{"formula": "Rb2HfSe3", "sg": "Cmcm, #63", "xc": "r²SCAN+rVV10", "ΔHf [eV per atom]": -1.57}
{"formula": "Mg3Pd2Ag3", "sg": "P-62m", "case": "neutral Ag vacancy, 24-atom cell", "xc": "HSE06", "N(E) within ~0.4 eV of EF [states/eV per atom]": 0.272}
{"formula": "CaYRh4", "sg": "F-43m, #216", "xc": "r²SCAN", "ΔHf [eV per atom]": -0.63}
{"formula": "La4RhAu", "sg": "P4/mcc", "xc": "r²SCAN", "E_coh [eV per atom]": 4.64, "ρ_calc [g cm⁻³]": 7.99}
{"formula": "Hf5Cu3", "sg": "P4/mmm, #123", "xc": "r²SCAN", "ΔHf [eV per atom]": -0.13}
{"formula": "PdZnIn", "sg": "I4/mmm, #139", "xc": "r²SCAN", "number of 4d electrons per palladium atom in filled states": 9.5, "Pd 4d-band center vs. EF (occupied states) [eV]": -3.28, "number of 3d electrons per zinc atom in filled states": 10, "Zn 3d-band center vs. EF (occupied states) [eV]": -7.61, "number of 5s electrons per indium atom in filled states": 1.1, "In 5s-band center vs. EF (occupied states) [eV]": -5.73}
{"formula": "bixbyite In2O3", "sg": "Ia-3", "case": "Mg on In's site next to Ti on In's site", "xc": "HSE06", "remark": "the host may rearrange around Mg_In–Ti_In(+2); the host may rearrange around Mg_In(+1)", "binding energy (energy released on pairing) for Mg_{In}⁺ + Ti_{In}⁺ ⇌ (Mg_{In}–Ti_{In})²⁺ [eV]": -0.04}
{"formula": "NaCuMnSe2S", "sg": "Cmcm, #63", "xc": "r²SCAN", "number of 3d electrons per copper atom in filled states": 9.6, "Cu 3d-band center vs. EF (occupied states) [eV]": -2.60, "number of 3d electrons per manganese atom in filled states": 5.3, "Mn 3d-band center vs. EF (occupied states) [eV]": -3.46, "number of 4p electrons per selenium atom in filled states": 4.8, "Se 4p-band center vs. EF (occupied states) [eV]": -2.92}
{"formula": "Ni3InIO8", "sg": "R-3m, #166", "case": "start: HSE06", "xc": "spin-polarised G0W0 from HSE06 (with r²SCAN+U's spin-orbit coupling added)", "SOC-corrected G₀W₀ bandgap (HSE06 starting point) [eV]": 3.38, "conduction band edge spin splitting (HSE06+G0W0 with SOC) [eV]": 0.00, "offset of the lowest unoccupied d level above the conduction band edge from HSE06-based G₀W₀ including spin-orbit coupling [eV]": 2.40}
{"formula": "YScIrZn", "sg": "F-43m", "xc": "r²SCAN", "shear modulus G [GPa]": 34.7, "Young's modulus E [GPa]": 94.2, "ν": 0.36, "ρ_calc [g cm⁻³]": 8.47, "incompressibility K [GPa]": 111, "elastic anisotropy index Aᵁ": 0.01}
{"formula": "AgC6O2N2H5S", "sg": "P21/c, #14", "case": "(100) slab", "xc": "band alignment in G0W0 (on r²SCAN's bands)", "surface ionization energy (G0W0) [eV]": 6.69, "EA (G0W0, most stable surface) [eV]": 2.14}
{"formula": "alluaudite-type NaFe3(PO4)3", "xc": "r²SCAN+U", "shear modulus G [GPa]": 52.6, "Young's modulus E [GPa]": 136, "ν": 0.30, "ρ_calc [g cm⁻³]": 3.72, "incompressibility K [GPa]": 110, "elastic anisotropy index Aᵁ": 0.61}
{"formula": "cadmium sulphide", "sg": "P63mc, #186", "case": "cadmium-site indium, 2a site (0, 0, 0), most favorable growth conditions for the defect", "xc": "r²SCAN+rVV10 with HSE06 band edges", "E_form (EF at midgap) [eV]": -0.56}
{"formula": "La2LuZr3Ga4", "sg": "C222, #21", "xc": "PBEsol", "volume per atom [Å3/atom]": 23.4}
{"formula": "Ag2HgGeTe2S2", "sg": "Fmm2", "case": "electrons", "xc": "r²SCAN+SOC", "remark": "The undoped crystal's own electrons and holes change the coefficient by 10 μV/K or more up to 10¹⁸ per cm³ at 300 K, up to 10¹⁹ at 600 K and up to 10²⁰ at 900 K, and the second set's often at heavier doping and lower temperature too. Those values hang on the overlap, and on giving electrons and holes the same relaxation time. r2SCAN can close a real gap. HSE06 gives these bands a gap of 0.43 eV", "maximum PF/τ at 300 K [×10¹⁰ W/(m K² s)]": 3.4, "maximum PF/τ at 600 K [×10¹⁰ W/(m K² s)]": 12, "maximum PF/τ at 900 K [×10¹⁰ W/(m K² s)]": 24}
{"formula": "Bi3TiO7", "sg": "C2221", "xc": "r²SCAN", "ρ_calc [g cm⁻³]": 8.48}